Compound; Symmetry; System; Functional; Remark; Result
orthorhombic lanthanum lutetium oxide; -; -; r2SCAN; -; "elongation of the equilibrium morphology 1.03; flatness of the equilibrium crystal habit 1.05; area fraction of the dominant facet family in the Wulff shape 63 %; mean specific surface energy of the Wulff polyhedron 1.222 J/m²; ΔE_f (5 nm particle) -3.639 eV atom⁻¹; Wulff crystal sphericity 0.93"
indium antimonate (InSbO4); No. 109; -; r2SCAN; -; splitting of the top two valence bands 0.38 eV
CrPa4O10; No. 2; -; r2SCAN; -; "mean Bader atomic volume of chromium 10.8 Å³; mean Bader atomic volume of protactinium 15.6 Å³; mean Bader atomic volume of oxygen 12.3 Å³"
Zr2PdZn; No. 123; -; r2SCAN; -; "intensity reflection coefficient at 450 nm 43 %; intensity reflection coefficient at 550 nm 52 %; intensity reflection coefficient at 633 nm 56 %; intensity reflection coefficient at 650 nm 56 %"
Li2Mg2NiIrSn2; No. 115; -; r2SCAN; -; "real part of the dielectric function at 633 nm -1.6; dielectric loss factor ε″ at 633 nm wavelength 8.9"
InCr2F6; No. 5; calculated at 300 K; r2SCAN+U; -; "κ_ph 0.80 W/m-K; monoisotopic lattice thermal conductivity 0.80 W/m-K; κ_ph with boundary scattering for 100 nm grains 0.76 W/m-K; phonon thermal diffusivity 0.37 mm²/s; constant-volume heat capacity 2.13 MJ/(m³ K); heat-capacity-weighted anharmonic phonon linewidth as a percentage of frequency 6.6"
TiPd2Cu2; C2/m; -; r2SCAN; -; mean interband ε″ (800–2500 nm) 27
ScGaS3; P31c; (10-10) surface; r2SCAN+rVV10; -; surface energy per unit area 0.88 J/m²
VPd; No. 123; -; r2SCAN; -; "d(log moment)/d(log volume) 2.89; K 144 GPa"
TiSnO4; No. 8; -; r2SCAN with HSE06 band edges; only lower bounds; n-type pinning energy below the conduction band minimum -0.10 eV
Zr2Pt2AlBi; No. 122; -; r2SCAN; -; CBM effective mass 0.85 m_e
MgCd2Te3; No. 156; -; r2SCAN; -; "lowest zone-center optical phonon frequency (negative if imaginary) 19.31 cm-1; orientationally averaged electronic relative permittivity ε_r,∞ 6.532; direction-averaged n(0) 2.556"
YRuAl; P-62m; -; PBEsol; -; "volumetric mass density 6.520 g/cc; mean nearest-neighbour (NN) spacing 2.709 angstrom; Ru-site bond length averaged over the 9 nearest neighbours 2.778 angstrom"
GeRuS; No. 31; calculated at 600 K; r2SCAN; -; "frequency ω at which the normalized cumulative κ_L of 100 nm grains reaches 50% 108 cm-1; frequency ω at which the normalized cumulative κ_L of 100 nm grains reaches 90% 200 cm-1"
Ti4AgIn; Cmmm; -; r2SCAN; -; bulk resistivity times mean free path along the axis where the product is largest 23.7 ×10⁻¹⁶ Ω m²
LaPd2Ga2; No. 129; -; r2SCAN; -; "average net Bader charge per La atom 1.61 e; average net Bader charge per Pd atom -0.95 e; average net Bader charge per Ga atom 0.15 e"
Ba2GdO3Br; P4/nmm; -; r2SCAN; -; "ab-plane effective electron mass 0.56 m_e; electron effective mass m_e* along the c direction 6.8 m_e"
cinnabar-type mercuric selenide; -; As_Se; r2SCAN+rVV10 with HSE06 band edges; further charges may be stable; "(1+/1−) defect level above the top of the valence band 0.48 eV; (1+/1−) defect level below the bottom of the conduction band 0.94 eV"
Na2CaZrSi2O7F2; No. 14; Mg_Na, Wyckoff position 4e at (0.11, 0.07, 0.12); r2SCAN with HSE06 band edges; -; "(1+/0) defect level above the top of the valence band 5.91 eV; (1+/0) defect level below the bottom of the conduction band 0.83 eV"
PbCoHBP2O9; No. 2; -; r2SCAN+U shifted to the HSE06 gap; -; "index of refraction at 589 nm for polarization perpendicular to the ac-plane 1.77; n (λ = 589 nm, E at 4° to c) 1.77; refractive index nearly perpendicular to (100) at a wavelength of 589 nm 1.79"
AcAl2; No. 191; -; r2SCAN; -; average formation energy E_f for a vacancy set 2.28 eV
YAlO2S; No. 99; -; LDA; -; bulk elastic modulus 132 GPa
YCu2In3; No. 191; -; r2SCAN; -; "In-site V_zz -7.20 ×10²¹ V/m²; asymmetry parameter η of the In EFG tensor 0.10; In quadrupolar coupling constant C_Q (absolute value) 134 MHz; position of the highest-frequency peak in the indium NQR spectrum 22.4 MHz"
PtGeSe4; No. 12; calculated at 600 K; r2SCAN+rVV10; -; "frequency at 50% cumulative lattice thermal conductivity 58 cm-1; frequency at 90% cumulative lattice thermal conductivity 118 cm-1"
CsKS; No. 62; -; r2SCAN + SOC; -; "spin-orbit-induced spin splitting in the valence band 0.00 meV; linear spin-splitting coefficient for holes 0.00 eV Å; spin-splitting energy ΔE (CB) 0.00 meV; conduction-band spin-splitting coefficient α 0.00 eV Å"
Rb3LaTe2O9; No. 194; -; r2SCAN; -; E_f -1.94 eV atom⁻¹
W3MoS3Se5; No. 156; -; rVV10; -; lowest zone-center optical phonon frequency (negative if imaginary) 15.45 cm-1
MnGa4O8; No. 12; calculated at 300 K; r2SCAN+U; -; "cubic-to-harmonic force ratio in percent at classical thermal displacements 14; percent of heat-carrying phonon scattering due to four-phonon processes 5; percent of lattice heat conduction due to interband phonon tunneling 2"
K2NH5; No. 8; -; PBEsol; doubtful; CBM effective mass 0.94 m_e
Th3P4; I-43d; -; r2SCAN; -; "one-dimensional r.m.s. amplitude of vibration of thorium atoms at 298 K 0.070 angstrom; one-dimensional r.m.s. amplitude of vibration of phosphorus atoms at 298 K 0.078 angstrom"
CdHgSe2; No. 166; -; SCAN+rVV10; -; calculated E_g 0.00 eV
Y3AuSe2; No. 71; -; r2SCAN+rVV10; -; "interband contribution to ε_2 at 3 eV 4.9; interband contribution to ε_2 at 5 eV 5.3"